DFT results

PbGe5Si2 (Pmm2) / DFT (r2SCAN) / density of states N(E) averaged over approximately EF ± 0.2 eV: 0.015 states/eV per atom
LaAgSn (P6_3mc) / DFT (r2SCAN) / density of states N(E) averaged over approximately EF ± 0.2 eV: 0.163 states/eV per atom
Ti3RuAg4 (P4/mmm), in the Ti3RuPd4 lattice / r²SCAN+D3(BJ)-ATM / density of states N(E) averaged over approximately EF ± 0.2 eV: 0.603 states/eV per atom / spin polarization ratio near the Fermi energy: 4.78 % / highest spin moment of any atom: 0.695 μB
MnCoZn2 (P4/mmm) / rVV10 / density of states N(E) averaged over approximately EF ± 0.2 eV: 0.767 states/eV per atom / ⟨vF⟩: 3.167 10⁵ m/s / spin polarization ratio near the Fermi energy: -52.40 % / highest spin moment of any atom: 3.153 μB / MAE (positive for easy axis): -0.034 meV/atom / magnetocrystalline anisotropy energy per unit volume (positive values favor an easy axis): -0.420 MJ/m³
YCu3Si2 (Cmmm) / DFT-LDA / density of states N(E) averaged over approximately EF ± 0.2 eV: 0.297 states/eV per atom
BaZn2GeSn (I4mm) / optPBE-vdW / density of states N(E) averaged over approximately EF ± 0.2 eV: 0.266 states/eV per atom
Rh3Co4Ni (Pmm2) / mBEEF / density of states N(E) averaged over approximately EF ± 0.2 eV: 0.861 states/eV per atom / spin polarization ratio near the Fermi energy: -28.13 % / highest spin moment of any atom: 2.045 μB
Hf4AuGeN2 (P-6m2) / N12 / density of states N(E) averaged over approximately EF ± 0.2 eV: 0.368 states/eV per atom
Sc6In2O (Fm-3m) / DFT (PBEsol) / density of states N(E) averaged over approximately EF ± 0.2 eV: 1.025 states/eV per atom / isotropic shear modulus μ (Hill approximation): 46.55 GPa / aggregate Young's modulus Y (VRH): 117.6 GPa / elastic stiffness coefficient c11: 127.1 GPa / elastic stiffness coefficient c12: 60.29 GPa / elastic stiffness coefficient c44: 58.17 GPa
PbHg2SeTe2 (I4/mmm) / HLE17 / density of states N(E) averaged over approximately EF ± 0.2 eV: 0.432 states/eV per atom
Ru4AgGa5 (P4/mmm) / DFT (r2SCAN) / density of states N(E) averaged over approximately EF ± 0.2 eV: 0.550 states/eV per atom
Ru5Pt3 (P-6m2) / HSEsol / density of states N(E) averaged over approximately EF ± 0.2 eV: 0.857 states/eV per atom
WTiTe4 (Cmm2) / rev-vdW-DF2 / density of states N(E) averaged over approximately EF ± 0.2 eV: 0.680 states/eV per atom
HfTaSnS6 (P3m1), on the lattice of HfTaSnSe6 / HSE06+D3(BJ) (remark: doubtful: the run may have ended in a false, metastable or unconverged electronic or spin state) / density of states N(E) averaged over approximately EF ± 0.2 eV: 0.133 states/eV per atom
Ir5Ni3 (I-4m2) / HISS+SOC / density of states N(E) averaged over approximately EF ± 0.2 eV: 0.770 states/eV per atom
Ni5Ir (P4/mmm) / HLE17 / density of states N(E) averaged over approximately EF ± 0.2 eV: 1.326 states/eV per atom / spin polarization ratio near the Fermi energy: -70.76 % / highest spin moment of any atom: 0.750 μB
Co3PtNi2 (P2/m) / r²SCAN+rVV10 / density of states N(E) averaged over approximately EF ± 0.2 eV: 0.729 states/eV per atom / spin polarization ratio near the Fermi energy: -60.88 % / highest spin moment of any atom: 2.050 μB
TaSe2 (R-3m) / MS1 / density of states N(E) averaged over approximately EF ± 0.2 eV: 0.532 states/eV per atom / ⟨vF⟩: 5.059 10⁵ m/s
Hf4MoPd (P4/mmm) / hybrid DFT (HSE06) / density of states N(E) averaged over approximately EF ± 0.2 eV: 1.037 states/eV per atom
LaRu2SiAs (I4mm) / DFT-LDA / density of states N(E) averaged over approximately EF ± 0.2 eV: 0.457 states/eV per atom
hexagonal MoP, [11-20], [1-100] shear strain component = +2.25% / mBEEF / density of states N(E) averaged over approximately EF ± 0.2 eV: 0.379 states/eV per atom / ⟨vF⟩: 6.267 10⁵ m/s / intraband plasma frequency ωp (isotropic average): 5.447 eV / direction-averaged ρλ: 11.50 10⁻¹⁶ Ω m²
Fe6SnSi (P4/mmm), +3.6% uniaxial strain along [110], other dimensions held / DFT (r2SCAN) / density of states N(E) averaged over approximately EF ± 0.2 eV: 0.742 states/eV per atom / spin polarization ratio near the Fermi energy: -50.05 % / highest spin moment of any atom: 2.764 μB
YZnIn2 (P4/mmm) / TPSS / density of states N(E) averaged over approximately EF ± 0.2 eV: 0.313 states/eV per atom / ⟨vF⟩: 8.604 10⁵ m/s
NiAs-type AlP, -0.75% (11-20) biaxial strain / DFT (r2SCAN) / density of states N(E) averaged over approximately EF ± 0.2 eV: 0.117 states/eV per atom / E_strained − E_unstrained: 1.319 meV/atom / mean in-plane stress (negative in compression): -1.783 GPa
Hf3NbCN2 (I4mm) / r²SCAN+rVV10 / density of states N(E) averaged over approximately EF ± 0.2 eV: 0.360 states/eV per atom
Hg2ZnSb2 (P3m1), -1% (0001) biaxial strain / PBEsol+D3(BJ) / density of states N(E) averaged over approximately EF ± 0.2 eV: 0.433 states/eV per atom
Mn2Au3 (I4/mmm) / DFT (PBEsol) / density of states N(E) averaged over approximately EF ± 0.2 eV: 0.441 states/eV per atom / spin polarization ratio near the Fermi energy: -27.70 % / highest spin moment of any atom: 3.792 μB / orbital contribution to the magnetic moment of the most magnetic element: -0.008 μB
InRuAs (P-62m) / DFT-LDA / density of states N(E) averaged over approximately EF ± 0.2 eV: 0.724 states/eV per atom
Sc4RhCu2Ga (R-3m), (10-10) surface, 5.3 Å film / r²SCAN+D3(BJ) / density of states N(E) averaged over approximately EF ± 0.2 eV: 0.725 states/eV per atom
V6C3B (R3) / hybrid DFT (HSE06) / density of states N(E) averaged over approximately EF ± 0.2 eV: 0.298 states/eV per atom